At the r2SCAN+D4 level, GaTe2S4Cl3 in #2 shows a density of 3.13 g/cm³. At the r2SCAN+rVV10 level, CsAuSe in #194 shows a density of 7.26 g/cm³, an energy above competing phases of 86 meV/atom, a cohesive energy of 3.20 eV/atom and a states at Fermi level of 0.03 per eV per atom. According to r²SCAN, YbCuAs2 in #129 has a density of 8.68 g/cm³, an energy above competing phases of -25 meV/atom, a cohesive energy of 3.70 eV/atom and a states at Fermi level of 0.75 per eV per atom. According to r2SCAN+rVV10, BeC2O4 in #140 has a density of 2.07 g/cm³, an energy above competing phases of 170 meV/atom and a cohesive energy of 6.01 eV/atom. When InVO4 (phase not stated) is measured, the density is 4.61 g/cm³ (crystalline phase). According to r²SCAN, InVO4 in Cmcm has a density of 4.69 g/cm³ and a cohesive energy of 5.35 eV/atom. At the r2SCAN+rVV10 level, Heusler Ru2TiSn shows a density of 10.11 g/cm³ and a cohesive energy of 6.11 eV/atom. In experiments on LaNiO3 (R-3c), the density is 7.219 g/cm³ (rhombohedral). According to r²SCAN, LaNiO3 in #167 has a density of 7.24 g/cm³, an energy above competing phases of -74 meV/atom and a cohesive energy of 5.91 eV/atom. Experimentally, LiFeO2 (cubic, Fm-3m) has a density of 4.368 g/cm³ (single crystal). According to r2SCAN+U, lithium iron(III) oxide in #12 has a density of 4.43 g/cm³ and an energy above competing phases of 23 meV/atom.